Q: What does the relaxation of a second structure type (r2SCAN) give for rhombohedral NaScS2 (R-3m, rhombohedral)?
A: The theoretical change of the functional's gap to the chalcopyrite form is 1.28 eV and the change of volume to the chalcopyrite form is 32.5 %.